K2CoF6 [Fm-3m] | DFT-HSE06 | total spin moment 1.00 μB/formula unit
rubidium oxide RbO3 [P2_1/c, monoclinic] | r²SCAN+U | magnetic moment 0.00 μB per formula unit
FeCo3Ni8 intermetallic [P-31m, trigonal] | r²SCAN+rVV10 | net moment per formula unit 13.94 μB
Nb3SbS6 [R-3m, rhombohedral] | r²SCAN+rVV10 | total spin moment 0.00 μB per formula unit
RbSr3Cu11CoO16 [Cm, monoclinic] | DFT-HSE06 | magnetic moment per formula unit 3.00 μB
Ag2MnGeS4 [I-4] | PBEsol+SOC | magnetic moment 0.00 μB per formula unit
potassium copper arsenide K3Cu3As2 [R-3m, rhombohedral] | r²SCAN+rVV10 | net magnetic moment 0.00 μB/formula unit
Ge2As2Se5 [P-3m1, trigonal] | vdW-DF-cx | magnetic moment 0.00 μB/formula unit
Li2YZr2N4 [R-3m] | DFT-PBEsol | magnetic moment 0.00 μB per formula unit
HfNbBC [Cmcm, orthorhombic] | DFT-r2SCAN | net magnetic moment 0.00 μB per formula unit
Ba2MnMoO6 [Fm-3m] | RPBE (remark: other calculations of this phase find no net moment) | net magnetisation per formula unit 3.71 μ_B
δ-MoN [P63mc] | DFT-HSE06 | magnetic moment 0.00 μB per formula unit
gallium molybdenum oxide Ga2Mo3O12 [Pbcn, orthorhombic] | r²SCAN+U+rVV10 | magnetic moment per formula unit 0.00 μB
MnNi2Zn intermetallic [R-3m, rhombohedral] | DFT-PBEsol (remark: not the ground state) | total spin moment 0.00 μB/formula unit
niobium nickel phosphide Nb2Ni3P4 [P2_1/m, monoclinic] | r²SCAN+rVV10 | total spin moment per formula unit 0.00 μB
YbC2 [I4/mmm] | DFT-r2SCAN | magnetic moment 0.2 μB per formula unit
CrSbF8 [C2/c] | r²SCAN+U+rVV10 (remark: the magnetic order is undecided) | magnetic moment 3.0 μB/formula unit
Co2PtIr2Al3 intermetallic [Pmm2, orthorhombic] | DFT-r2SCAN (remark: another spin order may be lower) | net magnetic moment 1.85 μB/formula unit
Sc8TiGa2 intermetallic [C2/m, monoclinic] | DFT-r2SCAN | magnetic moment per formula unit 0.00 μB
thallium chromium telluride TlCrTe2 [Fd-3m, cubic] | r²SCAN+rVV10 | magnetic moment 3.1 μB/formula unit
yttrium boride Y6B [R-3m, rhombohedral] | DFT-r2SCAN (remark: the magnetic order is undecided) | total spin moment 3.32 μB/formula unit
titanium tantalum oxide TiTaO4 [P2_1/c, monoclinic] | DFT-HSE06 (remark: other calculations of this phase find no net moment) | total magnetic moment 1.00 μB per formula unit
potassium silver cobalt fluoride K2AgCoF6 [Fm-3m, cubic] | DFT-PBE (remark: other calculations of this phase find no net moment) | total spin moment 2.80 μB/formula unit
CoPt intermetallic [P-3m1, trigonal] | TASK (remark: other calculations of this phase find no net moment) | net magnetisation per formula unit 2.34 μ_B